Computed values

Task: estimate the r2SCAN meta-GGA result for Er2H2In in I4/mmm, #139.
Answer: phonon mean-free-path at a normalised accumulated thermal conductivity of 0.5 at room temperature (Peierls–Boltzmann equation, r²SCAN) 23.1 nm and 4ph scattering rate Γ_4ph normalised by the total rate for heat-carrying modes at room temperature (BTE with r2SCAN force constants) 6.1 %

Q: What does r2SCAN+rVV10 give for ZrSnO3 in R-3?
A: The phonon mean-free-path at a normalised accumulated thermal conductivity of 0.5 at room temperature (Peierls–Boltzmann equation, r²SCAN) is 117.5 nm, the isotope-pure κph at room temperature, averaged over directions (BTE, r2SCAN) is 11.15 W/m·K, the 4ph scattering rate Γ_4ph normalised by the total rate for heat-carrying modes at room temperature (BTE with r2SCAN force constants) is 5.3 % and the relative increase in κph at room temperature with all elements monoisotopic (r²SCAN including dispersion forces) is 1.56 %.